{"compound": "Ag2Sn", "space_group": "Cmcm", "method": "PBEsol", "density of electronic states g(E) within roughly 0.2 eV on either side of the Fermi level [states/eV per atom]": 0.333}
{"compound": "non-crystalline Al2O3-SrO (46.2 mol% SrO, balance Al2O3)", "method": "r2SCAN+rVV10", "remark": "a learned potential made the glass; this method failed its lab check; its conductivities tend to be low", "AF thermal conductivity at 600 K [W m⁻¹ K⁻¹]": 1.08}
{"compound": "RaBe2As2", "space_group": "I4/mmm, no. 139", "system": "elements: metals", "method": "r2SCAN", "remark": "another defect is cheaper", "formation energy of the most stable exchange antisite pair [eV]": 4.99}
{"compound": "ordered GeTe0.75S0.25", "space_group": "P2/c, no. 13", "method": "r2SCAN+rVV10", "average Ge Bader charge [e]": 0.53, "average Te Bader charge [e]": -0.42, "average S Bader charge [e]": -0.86}
{"compound": "Mn2Ni3Ir3", "space_group": "Pmmm, no. 47", "method": "r2SCAN", "CIELAB lightness": 84, "CIELAB red-green coordinate a*": 1, "b* (CIELAB color)": -1, "C*_ab": 2}
{"compound": "PdPS", "space_group": "Pbcn, no. 60", "method": "r2SCAN+rVV10", "avg. on-site spring constant k of Pd [N/m]": 207, "avg. on-site spring constant k of P [N/m]": 265, "avg. on-site spring constant k of S [N/m]": 181}
{"compound": "Sr2NbWO6", "space_group": "Fm-3m, no. 225", "method": "r2SCAN+U", "energy separation to the next valence band of the same spin [eV]": 0.50}
{"compound": "Y2Co2GeSiC", "space_group": "Cm", "method": "r2SCAN", "elastic constant C11 [GPa]": 238, "elastic constant C12 [GPa]": 49.9, "elastic constant C13 [GPa]": 56.1, "elastic constant C22 [GPa]": 238, "elastic constant C23 [GPa]": 104, "elastic constant C33 [GPa]": 206}
{"compound": "ordered Mg0.8Cd0.2Te", "space_group": "R3m, no. 160", "method": "HSE06", "computed electronic band gap [eV]": 2.56}
{"compound": "CsF (100) grown on BaSnO3 (100), fit 2", "method": "r2SCAN+rVV10 with HSE06 band edges", "valence band offset ΔE_v (positive if lower in BaSnO3) [eV]": -1.97, "conduction band offset ΔE_c (positive if lower in BaSnO3) [eV]": 2.80}
{"compound": "Gd2RuOsP2O2", "space_group": "P-4m2, no. 115", "method": "r2SCAN", "electric field gradient V_zz at Gd [×10²¹ V/m²]": 9.55, "Gd-site field-gradient asymmetry parameter": 0.05, "Gd quadrupolar coupling constant C_Q (absolute value) [MHz]": 293, "Gd NQR frequency ν_NQR (highest line) [MHz]": 147, "electric field gradient V_zz at Ru [×10²¹ V/m²]": 7.15, "Ru-site field-gradient asymmetry parameter": 0.00}
{"compound": "Ca5Sn2As6", "space_group": "Pbam, no. 55", "system": "Va_As, 4h position, fractional coordinates 0.07, 0.39, 0.5", "method": "HSE06", "remark": "further charges may be stable", "trap level E_t − E_v (0/+) [eV]": 0.80, "trap depth E_c − E_t (0/+) [eV]": 0.00}